With HISS, we obtain for HfZrSn2S8 in Cm (remark: doubtful: it includes the strain energy of another functional's geometry) an excess enthalpy over a mechanical mixture of P3m1 ZrSnS₄ and P3m1 HfSnS₄ of 0.142 meV/atom.